First-principles data

Calculations on orthorhombic Li2TiGeO5 (Pmn21, No. 31) with DFT-r2SCAN yield a density of 3.68 g/cm³, an energy above competing phases of 1 meV/atom and a cohesive energy of 5.41 eV/atom. With r2SCAN+U, we obtain for MnOF (P21/c) a density of 4.31 g/cm³ and an energy above competing phases of 58 meV/atom. Calculations on monoclinic Nb2SiTe4 (P21/c, No. 14) (NM calculation) with r2SCAN+rVV10 yield a density of 6.58 g/cm³ and a cohesive energy of 4.62 eV/atom. Calculations on orthorhombic Na3NiO4 (Pmn21, No. 31) with DFT-r2SCAN yield a density of 3.21 g/cm³, an energy above competing phases of 150 meV/atom and a cohesive energy of 3.59 eV/atom. With r2SCAN+U, we obtain for tetragonal CaFeF6 (P42/mcm, No. 132) a density of 3.59 g/cm³ and an energy above competing phases of 28 meV/atom. With r2SCAN+D4, we obtain for rhombohedral La2GeBr2 (R-3m, No. 166) a density of 4.98 g/cm³ and an energy above competing phases of -10 meV/atom. With DFT-r2SCAN, we obtain for monoclinic KNaSiO3 (C2/m, No. 12) a density of 2.44 g/cm³, an energy above competing phases of 75 meV/atom and a cohesive energy of 4.99 eV/atom. With r2SCAN+rVV10, we obtain for CsSnVSe4 (P21) a density of 4.60 g/cm³, an energy above competing phases of 64 meV/atom and a cohesive energy of 3.73 eV/atom. Calculations on rhombohedral TaTiC (R3m, No. 160) with DFT-r2SCAN yield a density of 9.831 g/cm³, a mean distance to the nearest neighbour of 2.131 Å, a lattice constant a of 3.104 Å, a lattice constant c of 14.62 Å and a mean distance from the Ta site to its 3 nearest neighbours of 2.172 Å. Calculations on orthorhombic CsVO2(OH)2 (Fdd2, No. 43) with DFT-r2SCAN yield a density of 3.16 g/cm³, an energy above competing phases of 22 meV/atom and a cohesive energy of 4.64 eV/atom. With DFT-PBE, we obtain for tetragonal Hf2Ir2Au (P4/mbm, No. 127) a density of 16.96 g/cm³, an energy above competing phases of 69 meV/atom, a cohesive energy of 6.84 eV/atom and a states at Fermi level of 0.59 per eV per atom. Calculations on defect chalcopyrite mercury indium selenide with DFT-r2SCAN yield a density of 6.02 g/cm³, an energy above competing phases of -28 meV/atom and a cohesive energy of 2.79 eV/atom. In the lab, HgIn2Se4 (I-4) shows a density of 6.3 g/cm³ (defect chalcopyrite). Calculations on trigonal Na2Sb(AsF6)F6 (P-3, No. 147) with DFT-r2SCAN yield a density of 3.44 g/cm³, an energy above competing phases of 2 meV/atom and a cohesive energy of 3.79 eV/atom. Calculations on tetragonal RuRhZnSb (P4/nmm, No. 129) with DFT-r2SCAN yield a density of 10.86 g/cm³, a cohesive energy of 4.22 eV/atom and a states at Fermi level of 0.34 per eV per atom. Calculations on Y2Ni2In (Cmmm) with DFT-r2SCAN yield a density of 6.70 g/cm³, an energy above competing phases of -37 meV/atom, a cohesive energy of 4.53 eV/atom and a states at Fermi level of 0.53 per eV per atom. Calculations on Sr2GeSe4 (Ama2) with DFT-PBEsol yield a density of 4.74 g/cm³. In experiments on it, the density is 4.66 g/cm³ (orthorhombic, calculated from lattice parameters). With DFT-r2SCAN, we obtain for trigonal Li3SmSb2 (P-3m1, No. 164) a density of 5.23 g/cm³, an energy above competing phases of -19 meV/atom and a states at Fermi level of 0.01 per eV per atom. Calculations on Cs5GdO4 (P42/n) with DFT-PBE yield a density of 3.99 g/cm³, an energy above competing phases of 47 meV/atom and a cohesive energy of 3.55 eV/atom. Calculations on rhombohedral Be2BC (R-3m, No. 166) with DFT-PBE yield a density of 2.53 g/cm³, an energy above competing phases of 179 meV/atom, a cohesive energy of 5.39 eV/atom and a states at Fermi level of 0.03 per eV per atom. Calculations on orthorhombic CeFe2B6 (Immm, No. 71) with DFT-PBE yield a density of 6.53 g/cm³, an energy above competing phases of -46 meV/atom, a cohesive energy of 6.31 eV/atom and a states at Fermi level of 0.35 per eV per atom. Calculations on orthorhombic Li3AsSe4 (Pmn21, No. 31) with DFT-r2SCAN yield a density of 3.55 g/cm³ and a cohesive energy of 3.05 eV/atom. Calculations on Tl2HfS3 (C2/m) with DFT-r2SCAN yield a density of 7.36 g/cm³, an energy above competing phases of 47 meV/atom and a cohesive energy of 4.36 eV/atom. With DFT-r2SCAN, we obtain for orthorhombic RhSb (Pnma, No. 62) (NM calculation) a density of 10.01 g/cm³, a cohesive energy of 4.52 eV/atom and a states at Fermi level of 0.37 per eV per atom. Measurements on RhSb (Pnma) find a density of 10.27 g/cm³ (X-ray). With r2SCAN+rVV10, we obtain for trigonal CuGeI3 (P3m1, No. 156) a density of 5.36 g/cm³, an energy above competing phases of 35 meV/atom and a cohesive energy of 2.74 eV/atom. With vdW-DF3-opt2, we obtain for α-SnSe (Pnma) a density of 6.07 g/cm³ and an energy above competing phases of -92 meV/atom. Experiment gives it a density of 6.179 g/cm³ (273 K). Calculations on SrTa2F12 (P2/m) with r2SCAN+rVV10 yield a density of 4.53 g/cm³, an energy above competing phases of 44 meV/atom and a cohesive energy of 5.62 eV/atom. Calculations on monoclinic K2Y4Cu4Se9 (C2/m, No. 12) with DFT-r2SCAN yield a density of 5.11 g/cm³, an energy above competing phases of 6 meV/atom and a cohesive energy of 4.48 eV/atom. With DFT-r2SCAN, we obtain for rhombohedral AgNi4O5 (R-3m, No. 166) a density of 7.02 g/cm³, an energy above competing phases of 26 meV/atom and a cohesive energy of 4.56 eV/atom. Calculations on hexagonal TiMoPd6 (P63/mmc, No. 194) with DFT-r2SCAN yield a density of 10.93 g/cm³, a cohesive energy of 4.68 eV/atom and a states at Fermi level of 0.415 per eV per atom. With DFT-r2SCAN, we obtain for Ag2PdCl4 (Cmce) a density of 4.66 g/cm³, an energy above competing phases of 2 meV/atom and a cohesive energy of 2.80 eV/atom. Calculations on trigonal LaTiTaO6 (P-31c, No. 163) with DFT-r2SCAN yield a density of 6.33 g/cm³, an energy above competing phases of 21 meV/atom and a cohesive energy of 7.19 eV/atom. With r2SCAN+rVV10, we obtain for monoclinic CuAuI2 (C2/m, No. 12) a density of 7.03 g/cm³, an energy above competing phases of 82 meV/atom and a cohesive energy of 2.77 eV/atom.